Simulation summary

With r2SCAN, we obtain for Zn4PtPd in C2/m, monoclinic a stiffness coefficient c44 of 64.6 GPa, a stiffness coefficient c55 of 46.9 GPa, a stiffness coefficient c66 of 68.5 GPa, a stiffness coefficient c15 of 18.1 GPa, a stiffness coefficient c25 of 9.2 GPa and a stiffness coefficient c35 of -25.4 GPa.
Calculations on PtRh6V in P4/mmm, tetragonal with r2SCAN yield an Im ε_inter at ħω = 3 eV of 17 and an Im ε_inter at ħω = 5 eV of 4.6.
Calculations on a vacancy of O next to a vacancy of O in hexagonal La2O3 in P-3m1 with r2SCAN (remark: v_O–v_O(+4) may not be converged) yield a (4+/3+) transition level above the valence band of 2.35 eV.
With HSE06, we obtain for Cu5O12P2 in P-1, triclinic a calculated direct band gap of 1.74 eV.
Calculations on electrons in C16H16CdO10S in C2 with r2SCAN+SOC (remark: The electrons are so heavy that they may hop rather than move in bands, which the calculation assumes) yield an absolute Seebeck coefficient S(T = 900 K) at doping level N = 1e+18 cm⁻³ of -748 μV/K, an absolute Seebeck coefficient S(T = 900 K) at doping level N = 1e+19 cm⁻³ of -550 μV/K, an absolute Seebeck coefficient S(T = 900 K) at doping level N = 1e+20 cm⁻³ of -350 μV/K and an absolute Seebeck coefficient S(T = 900 K) at doping level N = 1e+21 cm⁻³ of -140 μV/K.
With HSE06, we obtain for SnZr3 in Pm-3m, cubic (remark: without LO-TO splitting) a highest optical phonon frequency at Γ of 175 cm^-1.
Calculations on AlGa2BiSe6 in C2/c, monoclinic with r2SCAN+rVV10 yield a valence-band density-of-states effective mass of 2.7 mₑ, a VB effective density of states at 300 K of 1.1e+20 cm^-3 and an E(VB) − E(VB−1) of 0.05 eV.
With PBEsol, we obtain for Bi4MgO8 in P-1, triclinic (-1% equibiaxial strain in (001)) a lowest zone-centre optic mode frequency (negative when imaginary) of 52.83 cm^-1.